Computed values

BaCmF5 in C2/c, no. 15; r2SCAN shifted to the HSE06 gap; refractive index at 589 nm in a direction 39° from the a axis: 1.57; index of refraction at 589 nm for light polarized 42° from the c-axis: 1.58; index of refraction for b-polarized light (589 nm): 1.58